Computed values

## Ca2SnSbN (space group P4/mmm)
r2SCAN meta-GGA results
bulk resistivity times mean free path along the axis where the product is largest: 26.8 ×10⁻¹⁶ Ω m²

## (110)-oriented ordered Mg0.5Zn0.5Se surface (space group I-42d)
r2SCAN meta-GGA results
surface ionization energy: 6.25 eV

## Ta3W2Mo4 (space group I4/mmm)
r²SCAN+rVV10 results
formation energy from the elements: -0.16 eV atom⁻¹

## Sr7YAl16Si16O64 (space group P-3)
r2SCAN meta-GGA results
volume: 13.6 Å³/atom

## zinc-blende Si0.5Ge0.5, defect pair of Sb at the Si position and a Si vacancy defect (SbSi–VSi), alloy in an ordered configuration
r2SCAN meta-GGA results
remark: Sb_Si–v_Si(-2) can rearrange into a lower defect; Sb_Si–v_Si can rearrange into a lower defect
binding energy of the complex (Sb(Si)^{•} + Vac(Si)′′′ -> (Sb(Si)–Vac(Si))′′, > 0 is attractive): 1.08 eV

## CdZnSi2P4 (space group I-4), holes
r²SCAN with spin–orbit coupling results
max. power factor/τ (T = 300 K): 22 ×10¹⁰ W/(m K² s)
max. power factor/τ (T = 600 K): 61 ×10¹⁰ W/(m K² s)
max. power factor/τ (T = 900 K): 88 ×10¹⁰ W/(m K² s)

## ZnSi0.25Ge0.75As2 (space group I-42d), random alloy
HSE06 hybrid DFT results
bandgap calculated with spin–orbit coupling (SOC): 1.19 eV

## BaY2Si2O7F2 (space group P-1)
r2SCAN meta-GGA results
electronic contribution to the dielectric constant: 3.01
ionic contribution to the dielectric constant: 6.87
refractive index: 1.73
birefringence magnitude: 0.027
below-gap reflectance: 0.072
optical polarizability: 17.9 Å³ per formula unit